Simulation summary

Task: estimate the r2SCAN+rVV10 with HSE06 band edges result for the interface between Ag (111) and HfO$_{2}$ (001) (tetragonal zirconia type).
Answer: barrier height Φ$_{Bn}$ 1.50 eV

Q: What does r2SCAN+rVV10 give for CsLi$_{2}$Cl$_{3}$ (No. 60)?
A: The phonon free energy at 50 K is 34 meV per atom, the phonon free energy at 100 K is 29 meV per atom, the phonon free energy at 200 K is 7 meV per atom, the phonon free energy at 298 K is -26 meV per atom, the phonon free energy at 600 K is -166 meV per atom and the phonon free energy at 1000 K is -411 meV per atom.

Q: What does GGA-PBEsol give for VFeGaC (No. 164)?
A: The lowest zone-center optical phonon frequency (negative if imaginary) is 95.81 cm-1.

Task: estimate the r2SCAN+rVV10 with HSE06 band edges result for a N-on-S substitution in ordered Mg$_{0.4}$Cd$_{0.6}$Te$_{0.2}$S$_{0.8}$ (No. 119) (Wyck. 4f, x/a = 0, y/b = 0.5, z/c = 0.64) (remark: further charges may be stable).
Answer: unpaired electron count at charge 0 1 and unpaired electron count at charge -1 0.00

Task: estimate the PBEsol+DMFT result for LaFe$_{2}$AsN (No. 63).
Answer: largest long-lived d-shell local moment in the paramagnetic state 0.561 μB, highest instantaneous on-site magnetic moment of the d electrons 1.922 μB and mass enhancement m*/m 1.702

Q: What does r2SCAN+rVV10 give for BaTiSe$_{3}$ (No. 20)?
A: The barium 5d density of states at the Fermi energy per eV per barium atom is 0.007, the titanium 3d density of states at the Fermi energy per eV per titanium atom is 0.11 and the selenium 4p density of states at the Fermi energy per eV per selenium atom is 0.048.

Q: What does HSE give for a (010)-oriented CoMnV$_{4}$O$_{12}$ surface (No. 1) (top layer O (out of VO), then V (out of VO) and 2 O, from the bulk band edges)?
A: The conduction band minimum below the vacuum level is 5.48 eV.

Q: What does r²SCAN give for Y$_{2}$H$_{3}$F (No. 224)?
A: The magnetic moment is 0.00 μB per atom.

Q: What does r²SCAN give for V$_{3}$Mn$_{4}$Co (No. 123)?
A: The magnetic moment is 0.67 μB per atom.

Q: What does SevenNet-l3i5 (machine-learned potential) give for Nb3GeO6 (P6322) (-0.8% biaxial strain in the (0001) plane)?
A: The mean atomic volume is 13.7 Å^3/atom.

Task: estimate the OFR2 result for a neutral Sn-on-Te antisite in HfSnS2Te2 (P-3m1) (24-atom cell, from the pure elements) (remark: doubtful: it includes the strain energy of another functional's geometry).
Answer: formation energy 2.48 eV

Task: estimate the r²SCAN result for La$_{2}$Pd$_{4}$Pt$_{2}$P (No. 139).
Answer: absorption cross section per particle volume (C$_{abs}$/V) for a small sphere immersed in water, 400 to 700 nm 15 μm²/μm³ and absorption cross section per particle volume (C$_{abs}$/V) for a small sphere immersed in water, 700 to 1350 nm 6.8 μm²/μm³